DFT results

LaMg2NbN4 in P3121, temperature: 1000, phases: crystal
functional: r2SCAN
mean atomic volume of the crystalline phase from first-principles MD at 1000 K: 14.97 Å3/atom